r²SCAN+rVV10 predicts that TaAgCs2S4 (C2) has a formation energy from the elements of -1.25 eV/atom.

vdW-DF3-opt2 gives LiBrO3·H2O (P1) a formation energy from the elements of -0.82 eV/atom.

r²SCAN+D4 predicts that TaTeSe (P-3m1) has a formation energy from the elements of -0.66 eV/atom.

r²SCAN predicts that Pd2Co2W (C2/m) has a formation energy from the elements of 0.12 eV/atom.

r²SCAN predicts that Na3SnNb2N5 (R3m) has a formation energy from the elements of -0.74 eV/atom.

r²SCAN gives GaTa3C2 (P63/mmc) a formation energy from the elements of -0.64 eV/atom.

PBE gives AuCs2 (Pnma) a formation energy from the elements of -0.20 eV/atom.

r²SCAN+rVV10 predicts that Zn2Ba (P6/mmm) has a formation energy from the elements of -0.18 eV/atom.